WZn₂MgO₆ (space group R3, no. 146) by G0W0+BSE → binding energy of the lowest direct exciton 0.788 eV, energy of the lowest bright exciton 4.343 eV, refractive index at 589 nm with excitons 2.228
Zr₂HfSe₆ (space group P3̄m1, no. 164), 300 K by r2SCAN+rVV10 → frequency below which heat is carried (50%) 47 cm-1, frequency below which heat is carried (90%) 115 cm-1
ThPtGa (space group P-62m) by r2SCAN meta-GGA → phonon energy below which half of the resistivity at 77 K lies 9.7 meV
ZrNi8 (space group I4/mmm) by r2SCAN meta-GGA → bulk modulus 199 GPa
ZnMg₂O₃ (space group Cmc2₁, no. 36) by r2SCAN meta-GGA → bulk modulus 132 GPa
EuSrCl₄ (space group P4/mmm, no. 123) by r2SCAN+rVV10 shifted to the HSE06 gap → onset of direct absorption at 1 per μm 3.90 eV, calculated onset above band gap 0.16 eV, onset of direct absorption at 10 per μm 4.46 eV, direct absorption at 589 nm 0.00 per μm, efficiency of an ideal solar cell 0.5 μm thick by direct absorption 0.1 %
CrLi₆Br₈ (space group I4/mmm, no. 139) by r2SCAN+U → energy above hull 12 meV/atom, density 3.68 g/cm³
GaGe₃Cl₇ (space group C2/m, no. 12) by r2SCAN + SOC → r2SCAN gap with the coupling 2.41 eV